Calculated properties

With HSE, we obtain for Tl₂CdBr₃Cl (Immm) a calculated bandgap energy of 3.17 eV.